melt-quenched amorphous (La2O3)0.9(Al2O3)0.1 was studied in r2SCAN+rVV10 (remark: a learned potential made the glass), where its harmonic heat capacity at 500 K equals 0.384 J/g·K and its harmonic heat capacity at 600 K equals 0.392 J/g·K.